First-principles data

RbPdCrF6 [F-43m], start: r²SCAN by spin-polarised G0W0 from r2SCAN => margin from the conduction edge up to the lowest empty d level by G0W0 from r2SCAN 0.00 eV
wurtzite MnO [P6_3mc], start: r²SCAN by spin-polarised G0W0 from r2SCAN => margin from the conduction edge up to the lowest empty d level by G0W0 from r2SCAN 3.07 eV
Li2CrVO4 [P2/m], start: r²SCAN by spin-polarised G0W0 from r2SCAN => margin from the conduction edge up to the lowest empty d level by G0W0 from r2SCAN 0.00 eV